Simulation summary

- Hf₂CO [R3̄m]: PBEsol conventional cell volume (hexagonal axes, 12 atoms) 143.3 Å³, volume per atom 11.94 Å³